Calculated properties

Calculations on MnHfSnO6 (space group P42nm) with DFT-HSE06 yield a calculated electronic band gap of 2.77 eV.

With r2SCAN and HSE06, we obtain for Ag2CuP4O12 (space group C2/c) a frequency of the strongest IR mode of 891 cm⁻¹, an absolute infrared intensity of the most intense band of 2731 km/mol, an IR intensity summed over all modes of 13597 km/mol and a highest longitudinal-optic (LO) polar mode frequency of 1310 cm⁻¹.